{"formula": "Sc3TlB5", "sg": "R-3m", "xc": "DFT (r2SCAN)", "cell volume V (hexagonal axes) [Å³]": 661.5, "number of formula units Z": 6, "volume per atom [Å³]": 12.25}
{"formula": "rhombohedral YCrO3", "sg": "R-3c, #167", "xc": "r2SCAN+U", "cell volume V (hexagonal axes) [Å³]": 327.9, "number of atoms in the cell": 30}
{"formula": "Ba4Nb2O9", "sg": "P321", "xc": "DFT (r2SCAN)", "cell volume V (45 atoms) [Å³]": 777.1}
{"formula": "monoclinic PbSn3Se4", "sg": "Pm, #6", "xc": "r2SCAN+rVV10", "cell volume V [Å³]": 220.4, "number of atoms in the cell": 8, "volume per atom [Å³]": 27.55}
{"formula": "orthorhombic InGa2AsTe2Se", "sg": "Pmm2, #25", "xc": "r2SCAN+rVV10", "cell volume V (7 atoms) [Å³]": 203.6}
{"formula": "tetragonal Cu4Cl2IBr", "sg": "I-4, #82", "xc": "DFT (LDA)", "cell volume V [Å³]": 332.3, "number of formula units Z": 2}
{"formula": "rhombohedral HgSn(BO3)2", "sg": "R-3, #148", "xc": "r2SCAN+rVV10", "cell volume V (hexagonal axes, 30 atoms) [Å³]": 327.6}
{"formula": "GeS2", "sg": "I-42d", "xc": "BEEF-vdW", "cell volume V (12 atoms) [Å³]": 305.2}
{"formula": "B2 SrCd", "xc": "PBEsol+D3(BJ)", "cell volume V (Z = 1) [Å³]": 59.12}
{"formula": "cubic TiAs", "sg": "Fm-3m, #225", "xc": "optB88-vdW", "cell volume V (Z = 4) [Å³]": 141.5, "volume per atom [Å³]": 17.69}
{"formula": "NaLiTe", "sg": "F-43m", "xc": "DFT (r2SCAN)", "cell volume V (12 atoms) [Å³]": 291.2}
{"formula": "hexagonal KLuO2", "sg": "P63/mmc, #194", "xc": "r2SCAN+rVV10", "cell volume V [Å³]": 120.7, "number of formula units Z": 2, "volume per atom [Å³]": 15.09}
{"formula": "rhombohedral Rh3Cu3Al2", "sg": "R-3m, #166", "xc": "DFT (PBE)", "cell volume V (hexagonal axes, Z = 3) [Å³]": 327.4}
{"formula": "Nb2SeS3Br4", "sg": "Cm", "xc": "PBE+D3(BJ)", "cell volume V [Å³]": 482.1, "number of formula units Z": 2}
{"formula": "tetragonal PrAu2Al2", "sg": "P4/nmm, #129", "xc": "DFT (PBEsol)", "cell volume V [Å³]": 198.2, "number of atoms in the cell": 10, "volume per atom [Å³]": 19.82}
{"formula": "monoclinic Pd3Pt3AlIn", "sg": "C2/m, #12", "xc": "SCAN+rVV10", "cell volume V (Z = 2) [Å³]": 238.5}
{"formula": "tetragonal PdAu4", "sg": "I4/m, #87", "xc": "DFT (r2SCAN)", "cell volume V (Z = 2) [Å³]": 169.9}
{"formula": "orthorhombic In3SiSn4", "sg": "Cmmm, #65", "xc": "DFT (r2SCAN)", "cell volume V [Å³]": 411.9, "number of atoms in the cell": 16}
{"formula": "monoclinic Cs3KAu2AsP", "sg": "Pm, #6", "xc": "DFT (r2SCAN)", "cell volume V [Å³]": 277.1, "number of formula units Z": 1, "volume per atom [Å³]": 34.64}
{"formula": "h-WO3", "sg": "P6/mmm, #191", "xc": "PET-MAD-S 1.6 (machine-learned potential)", "cell volume V (Z = 3) [Å³]": 178.9}
{"formula": "tetragonal V2CrRu9", "sg": "P4/mmm, #123", "xc": "MACE-MPA-0 (machine-learned potential)", "cell volume V (12 atoms) [Å³]": 164.8, "volume per atom [Å³]": 13.74}
{"formula": "orthorhombic ordered Hf0.25Zr0.5Ti0.25O2", "sg": "Pmm2, #25", "xc": "PET-MAD-S 1.6 (machine-learned potential)", "cell volume V (12 atoms) [Å³]": 131.1}
{"formula": "orthorhombic Zr3GaO", "sg": "Cmcm, #63", "xc": "r2SCAN+rVV10", "cell volume V [Å³]": 336.2, "number of formula units Z": 4}
{"formula": "Ge2NbO6", "sg": "Pc", "xc": "DFT (r2SCAN)", "cell volume V (36 atoms) [Å³]": 363.2, "volume per atom [Å³]": 10.09}